Calculated properties

## V$_{2}$O$_{5}$ (No. 9)
r²SCAN+U results
conventional cell volume: 376.9 Å³
number of atoms in the cell: 28